DFT results

formula & symmetry & system & method & result & experiment \\
\hline
Sn$_2$As$_2$Se$_5$ & P$\bar{3}$m1, no. 164 & - & r²SCAN+rVV10 & closest As–Se contact distance 2.65 angstrom; closest Sn–Se contact distance 2.91 angstrom & - \\
TmIrSn & P$\bar{6}$2m, no. 189 & - & r²SCAN & electrical resistivity at 300 K 46.0 micro-ohm cm & - \\
KRbLaYTe4 & P2/m & +1.6% biaxial strain in the (001) plane & GGA-PBEsol & calculated energy band gap 1.45 eV & - \\
I4/mmm BaO2(001) on Fd-3m ZnAl2O4(100) & - & - & r²SCAN+rVV10 with HSE06 band edges & barrier height for holes going from BaO$_2$ to ZnAl$_2$O$_4$ 1.68 eV; barrier height for electrons going from ZnAl$_2$O$_4$ to BaO$_2$ -0.506 eV & - \\
MgO & P4$_2$/mnm, no. 136 & -1% [110] uniaxial strain & PET-OMAD-S (machine-learned potential) & average κ$_L$ at 300 K 64.26 W/m-K; lattice thermal conductivity κ$_⊥$ (normal to c) at 300 K 57.52 W/m-K; κ$_L$ along the c axis at 300 K 77.73 W/m-K; direction-averaged lattice contribution to the thermal conductivity at 300 K with every element isotopically pure 69.28 W/m-K & unstrained MgO (Fm-3m): thermal conductivity 38 W/(m K) (polycrystal, 311 K, spectroscopically pure), thermal conductivity 37.7 W/(m K) (298 K); unstrained MgO (cubic, Fm-3m): thermal conductivity 37.7 W/(m K) (311 K) \\
Cs2CaCe2S6 & C2/m & - & r²SCAN+rVV10 & principal component of the electric field gradient at the cesium site -12.5 ×10²¹ V/m²; EFG asymmetry parameter η at the Cs site 0.15; magnitude of C$_Q$(Cs) 1.04 MHz; highest-frequency Cs NQR line 0.222 MHz; principal component of the electric field gradient at the calcium site 1.40 ×10²¹ V/m²; EFG asymmetry parameter η at the Ca site 0.25 & - \\
ZrCoIrAl & F$\bar{4}$3m, no. 216 & - & r²SCAN & electronic density of states N(E$_F$) with SO coupling 0.28 per eV per atom; cohesive energy with SOC 5.86 eV/atom & - \\
MgHg2Se3 & Imm2 & interstitial H, in the growth that favours it most & r²SCAN+rVV10 with HSE06 band edges & defect formation energy ΔH$_D$,q (q = +1, E$_F$ = E$_V$) 0.46 eV; defect formation energy ΔH$_D$,q (q = 0, E$_F$ = E$_V$) 1.43 eV & - \\
Ca$_2$LaAg$_2$Sn$_2$ & R$\bar{3}$m, no. 166 & - & r²SCAN & 3d-projected local density of states at the Fermi level per eV per calcium atom 0.42; 5d-projected local density of states at the Fermi level per eV per lanthanum atom 0.93; 4f-projected local density of states at the Fermi level per eV per lanthanum atom 0.051; 4d-projected local density of states at the Fermi level per eV per silver atom 0.036; 5s-projected local density of states at the Fermi level per eV per tin atom 0.007; 5p-projected local density of states at the Fermi level per eV per tin atom 0.11 & - \\
Sc2HfIr3 & P4/mmm & - & r²SCAN & electronic density of states N(E$_F$) with SO coupling 0.32 per eV per atom; cohesive energy with SOC 6.60 eV/atom & - \\
(110) Nb$_2$Rh$_2$GaSb surface & I$\bar{4}$2d, no. 122 & terminated by Nb$_2$Rh$_2$GaSb over Nb$_2$Rh$_2$GaSb, from the bulk band edges & HSE & E$_{vac}$ − E$_{VBM}$ 4.48 eV & - \\
Zr$_3$Al & Pm$\bar{3}$m, no. 221 & - & r²SCAN & formation energy from the elements -0.31 eV/atom & - \\
Ti$_3$WAl$_2$ & P4/mmm, no. 123 & - & r²SCAN & V/N 16.1 Å³ per atom & - \\
antifluorite Li$_2$Te & - & electrons in the conduction band & HSE06 with spin–orbit coupling & thermoelectric power (TEP) at 600 K with doping of 1e+18 per cubic centimetre -547 μV K⁻¹; thermoelectric power (TEP) at 600 K with doping of 1e+19 per cubic centimetre -350 μV K⁻¹; thermoelectric power (TEP) at 600 K with doping of 1e+20 per cubic centimetre -166 μV K⁻¹; thermoelectric power (TEP) at 600 K with doping of 1e+21 per cubic centimetre -47 μV K⁻¹ & - \\
Sr$_2$Cu$_5$Al$_5$ & Amm2, no. 38 & - & r²SCAN & 4d-projected local density of states at the Fermi level per eV per strontium atom 0.54; 3d-projected local density of states at the Fermi level per eV per copper atom 0.073; 3p-projected local density of states at the Fermi level per eV per aluminum atom 0.33 & - \\
Al$_x$Ga$_{1-x}$As (x = 0.5625)/GaAs$_{1-x}$P$_x$ (x = 0.125) heterostructure on GaAs(001) & - & - & HSE06 with spin–orbit coupling & barrier height for electrons going from Al$_{0.5625}$Ga$_{0.4375}$As to GaAs$_{0.875}$P$_{0.125}$ -0.261 eV; barrier height for holes going from Al$_{0.5625}$Ga$_{0.4375}$As to GaAs$_{0.875}$P$_{0.125}$ -0.295 eV; calculated energy gap of Al$_{0.5625}$Ga$_{0.4375}$As 1.96 eV; calculated energy gap of GaAs$_{0.875}$P$_{0.125}$ 1.40 eV & - \\